Calculated properties

r²SCAN run on LiYbS2 (lithium ytterbium sulfide) [No. 166] finished: interband ε2 (3 eV) = 0.44, interband ε2 (5 eV) = 4.0